DFT results

Within DFT (PBEsol), Ge2Sb2Se2Te3 (Cm, no. 8) is found to have a unit cell volume of 503.0 Å³ and a number of atoms in the cell of 18.
FeNiB2 (Pmn21, no. 31) was studied in DFT (PBEsol), where its unit cell volume (Z = 2) equals 61.51 Å³.
Within DFT (PBE), SnSi2O6 (C2) is found to have a unit cell volume (18 atoms) of 267.3 Å³.
Within HSE06 hybrid DFT, Mn5Si3O12 (Ia-3d) is found to have a unit cell volume of 1656 Å³ and a number of formula units Z of 8.
Within r2SCAN+U+rVV10, RbNaFeBr4 (P21) is found to have a unit cell volume of 438.9 Å³ and a number of formula units Z of 2.
Ba4InBi8 (Pmm2, no. 25) was studied in r2SCAN+rVV10, where its unit cell volume (Z = 1) equals 473.2 Å³ and its volume per atom equals 36.40 Å³.
Cu6In3Al2GaO12 (P-31m, no. 162) was studied in DFT (PBE), where its unit cell volume (Z = 1) equals 298.4 Å³ and its volume per atom equals 12.43 Å³.
MoTi2C2Si (P-6m2, no. 187) was studied in r2SCAN meta-GGA, where its unit cell volume equals 143.0 Å³ and its number of formula units Z equals 2.